Computed values

* VFe5Si2 (space group R-3m): DFT (r2SCAN) energy above the hull (EAH) 29 meV per atom, atomisation energy per atom 4.93 eV/atom, mass per unit volume 7.40 g cm⁻³
* monoclinic CsAgBaCl4 (space group P2_1/m, monoclinic): r2SCAN+rVV10 energy above the hull (EAH) 54 meV per atom, atomisation energy per atom 3.74 eV/atom, mass per unit volume 3.92 g cm⁻³
* monoclinic RbTl2In3Cl6 (space group C2/m, monoclinic): r2SCAN+rVV10 energy above the hull (EAH) 94 meV per atom, atomisation energy per atom 3.01 eV/atom, mass per unit volume 4.49 g cm⁻³, E_form (SOC) -1.193 eV/atom
* rhombohedral BaHg(SeO3)2 (space group R-3, rhombohedral): DFT (r2SCAN) energy above the hull (EAH) 61 meV per atom, atomisation energy per atom 3.79 eV/atom, mass per unit volume 5.80 g cm⁻³, E_form (SOC) -1.320 eV/atom
* cubic Ca4Mg4Fe3H22 (space group P-43m, cubic): DFT (r2SCAN) energy above the hull (EAH) 0.0 meV per atom, atomisation energy per atom 2.91 eV/atom, mass per unit volume 2.54 g cm⁻³
* orthorhombic K2VBr2F4 (space group Fmmm, orthorhombic): r2SCAN+U energy above the hull (EAH) 8 meV per atom, mass per unit volume 3.01 g cm⁻³
* monoclinic Tm2CuB4O10 (space group P2_1/c, monoclinic): r2SCAN+U (remark: 4f levels left out) energy above the hull (EAH) 0.0 meV per atom, mass per unit volume 6.69 g cm⁻³, net magnetisation without the 4f contribution 1 μB per formula unit
* tetragonal Tl2SeBr6 (space group I4/m, tetragonal): r2SCAN+rVV10 energy above the hull (EAH) 0.0 meV per atom, atomisation energy per atom 2.37 eV/atom, mass per unit volume 5.89 g cm⁻³, E_form (SOC) -0.512 eV/atom